{"compound": "rhombohedral Zr₃O", "space_group": "R32, No. 155", "method": "r2SCAN+rVV10", "net magnetic moment μ [Bohr magnetons per atom]": 0.0}
{"compound": "tetragonal MgTa₄C₅", "space_group": "I4/mmm, No. 139", "method": "r2SCAN", "net magnetic moment μ [Bohr magnetons per atom]": 0.0}
{"compound": "Zn2Fe3MoO8", "space_group": "R-3m", "method": "r2SCAN+U", "net magnetic moment μ [Bohr magnetons per atom]": 0.9}
{"compound": "monoclinic TeO₂ (tellurium dioxide)", "space_group": "Pc, No. 7", "method": "r2SCAN", "net magnetic moment μ [Bohr magnetons per atom]": 0.0}
{"compound": "orthorhombic MgPdAg", "space_group": "Cmmm, No. 65", "method": "r2SCAN", "net magnetic moment μ [Bohr magnetons per atom]": 0.0}
{"compound": "monoclinic YCBr", "space_group": "C2/m, No. 12", "method": "PBE", "net magnetic moment μ [Bohr magnetons per atom]": 0.0}
{"compound": "monoclinic MgGa₂Br₈", "space_group": "C2/m, No. 12", "method": "r2SCAN+rVV10", "net magnetic moment μ [Bohr magnetons per atom]": 0.0}
{"compound": "SrNi2Be3Al6", "space_group": "P6/mmm", "method": "PBE", "net magnetic moment μ [Bohr magnetons per atom]": 0.0}
{"compound": "KPtTl", "space_group": "P4/nmm", "method": "r2SCAN", "net magnetic moment μ [Bohr magnetons per atom]": 0.0}
{"compound": "rhombohedral LiSmSe₂", "space_group": "R-3m, No. 166", "method": "PBE", "remark": "4f moments left out", "net magnetic moment μ [Bohr magnetons per atom]": 0.0}
{"compound": "Ba3TiRe2O9", "space_group": "Amm2", "method": "r2SCAN+U", "net magnetic moment μ [Bohr magnetons per atom]": 0.0}
{"compound": "trigonal Tl₂Sb₂S", "space_group": "P31m, No. 157", "method": "r2SCAN+rVV10", "net magnetic moment μ [Bohr magnetons per atom]": 0.0}